Simulation summary

Crystal  Symmetry  Theory  Phonon energy ħω below which 50% of the resistivity ρ(77 K) arises [meV]
Ag4Y3Ge4  Immm  r2SCAN  11
ZnZr3N  Cmcm  r2SCAN  15
BaNiSn3  I4mm  r2SCAN  11
RhGe  Pnma  r2SCAN  8.9
Zr4Sb2AsP  P-3m1  PBEsol + spin-orbit coupling  17
Nb2Ge  I4/mcm  r2SCAN  14
Au3RhHf2  P4mm  PBEsol + spin-orbit coupling  7.7
ScCoC2  P4/nmm  r2SCAN  24
Sn2Al2Sr3  Immm  PBEsol + spin-orbit coupling  11